formula	symmetry	theory	result
Ag₂CuCdCl₆	P1, #1	HSE06	sizes of the largest moments within atomic spheres (Cu) 0.66 μB
Eu₃Mn₂CmO₈	Amm2, #38	HSE06	sizes of the largest moments within atomic spheres (Eu) 6.41 μB; sizes of the largest moments within atomic spheres (Cm) 6.35 μB; sizes of the largest moments within atomic spheres (Mn) 3.36 μB; sizes of the largest moments within atomic spheres (O) 0.13 μB
Pt₃AuO₆	Cmmm, #65	HSE06	sizes of the largest moments within atomic spheres (Au) 0.49 μB; sizes of the largest moments within atomic spheres (O) 0.20 μB
CsCo₂ScCl₈	C2/m, #12	HSE06	sizes of the largest moments within atomic spheres (Co) 2.58 μB
KVCl₂F	P4/mmm, #123	HSE06	sizes of the largest moments within atomic spheres (V) 2.21 μB
AgMgNiCl₆	C2/c, #15	HSE06	sizes of the largest moments within atomic spheres (Ni) 1.64 μB; sizes of the largest moments within atomic spheres (Ag) 0.39 μB
MnSnOCl₂	Cmcm, #63	HSE06	sizes of the largest moments within atomic spheres (Mn) 4.35 μB
C₃₀H₂₆Cu₃N₄O₁₀	P1̄, #2	HSE06	sizes of the largest moments within atomic spheres (Cu) 0.74 μB
AcNp₂O₈	C2/m, #12	HSE06	sizes of the largest moments within atomic spheres (Np) 0.49 μB
NaV₂O₄	Pmc2₁, #26	HSE06	sizes of the largest moments within atomic spheres (V) 1.50 μB